Simulation summary

Within PET-OMat-S (machine-learned potential), Sr2LaTaSe6 in R-3 is found to have a conventional cell volume (hexagonal axes, 30 atoms) of 914.5 Å³ and a volume per atom of 30.48 Å³.
Within r2SCAN+U, LuCuO3 in Pbcm is found to have a conventional cell volume of 231.4 Å³ and a number of formula units Z of 4.
La4YTe7 in Cm was studied in r2SCAN+rVV10, where its conventional cell volume equals 849.1 Å³ and its number of atoms in the cell equals 24.
Within DFT-PBEsol, GaBAs2 in R3m is found to have a conventional cell volume (hexagonal axes) of 220.6 Å³ and a number of formula units Z of 3.
TiNi4Pt5 in P4/mmm was studied in DFT-PBEsol, where its conventional cell volume (10 atoms) equals 132.1 Å³.
Within r2SCAN+U, Na32Mn7TaO32 in P1 is found to have a conventional cell volume of 972.0 Å³ and a number of atoms in the cell of 72.
Mg4BiSe2Cl in I4/mmm was studied in DFT-PBEsol, where its conventional cell volume (Z = 2) equals 353.7 Å³ and its volume per atom equals 22.10 Å³.
CsErZnTe3 in Cmcm was studied in DFT-r2SCAN, where its conventional cell volume equals 872.6 Å³, its number of formula units Z equals 4 and its volume per atom equals 36.36 Å³.
Within DFT-r2SCAN, Mg6PdAu5 in Immm is found to have a conventional cell volume of 412.1 Å³, a number of atoms in the cell of 24 and a volume per atom of 17.17 Å³.
Within DFT-r2SCAN, CuZnP2O7 in P21/c is found to have a conventional cell volume (44 atoms) of 477.4 Å³.
tungsten disulfide in P63/mmc was studied in PET-MAD-S 1.6+D3(BJ) (machine-learned potential), where its conventional cell volume equals 107.8 Å³ and its number of formula units Z equals 2.
SrPt2In3 in Cmcm was studied in DFT-PBEsol, where its conventional cell volume equals 525.3 Å³ and its number of atoms in the cell equals 24.
Within DFT (LDA), SnMgO2 in Cm is found to have a conventional cell volume of 396.7 Å³ and a number of atoms in the cell of 24.
Ga3AlO6 in R3 was studied in DFT-PBEsol, where its conventional cell volume (hexagonal axes) equals 282.3 Å³ and its number of formula units Z equals 3.
ordered Cd0.25Hg0.75Te in I-42m was studied in PET-OMAD-S (machine-learned potential), where its conventional cell volume equals 552.8 Å³, its number of atoms in the cell equals 16 and its volume per atom equals 34.55 Å³.
Within DFT-HSE06, Pb2HgS3 in Cmcm is found to have a conventional cell volume of 603.4 Å³, a number of atoms in the cell of 24 and a volume per atom of 25.14 Å³.
Within r2SCAN-L, β-lutetium pyrosilicate is found to have a conventional cell volume (22 atoms) of 277.6 Å³.
LaHo3S6 in P21/m was studied in DFT-r2SCAN, where its conventional cell volume (20 atoms) equals 474.4 Å³.
Sr2Ag2CoO2Se2 in I4/mmm was studied in MACE-MPA-0 (machine-learned potential), where its conventional cell volume equals 337.9 Å³ and its number of atoms in the cell equals 18.
alunite (KAl3(SO4)2(OH)6) was studied in r2SCAN0, where its conventional cell volume (hexagonal axes, Z = 3) equals 719.9 Å³.
FeWCl5 in C2/c was studied in r2SCAN+U+rVV10, where its conventional cell volume equals 1302 Å³, its number of atoms in the cell equals 56 and its volume per atom equals 23.25 Å³.
lithium tetrafluoroaluminate in R-3m was studied in PBE+D3(BJ), where its conventional cell volume (hexagonal axes) equals 173.8 Å³, its number of formula units Z equals 3 and its volume per atom equals 9.655 Å³.
Ba2Pd2Ag in C2/m was studied in r2SCAN+rVV10, where its conventional cell volume (10 atoms) equals 262.0 Å³.
Within DFT-PBEsol, NiCo2Al3 in I4/mmm is found to have a conventional cell volume (24 atoms) of 274.4 Å³.
Within DFT-PBEsol, Pt5CuAl4 in P4/mmm is found to have a conventional cell volume of 140.7 Å³ and a number of atoms in the cell of 10.
ordered MgCuS1.25Se0.75 in R3m was studied in PET-OMat-S (machine-learned potential), where its conventional cell volume (hexagonal axes) equals 1034 Å³ and its number of atoms in the cell equals 48.
ordered In0.6Ga0.4P0.8Sb0.2 in R3m was studied in DFT-PBEsol, where its conventional cell volume (hexagonal axes, 30 atoms) equals 746.3 Å³.
L12 Ni3Fe in Pm-3m was studied in DFT-r2SCAN, where its conventional cell volume equals 43.40 Å³, its number of formula units Z equals 1 and its volume per atom equals 10.85 Å³.
Within r2SCAN+rVV10, rhombohedral BiI3 in R-3 is found to have a conventional cell volume (hexagonal axes, 24 atoms) of 1030 Å³.
Within DFT-r2SCAN, arsenic trioxide in Cmc21 is found to have a conventional cell volume (Z = 4) of 353.2 Å³.
ZrCoGa5 in P4/mmm was studied in MACE-MPA-0 (machine-learned potential), where its conventional cell volume equals 112.5 Å³ and its number of atoms in the cell equals 7.
ScZrPSe in R3m was studied in PET-MAD-S 1.6 (machine-learned potential), where its conventional cell volume (hexagonal axes) equals 237.1 Å³, its number of formula units Z equals 3 and its volume per atom equals 19.76 Å³.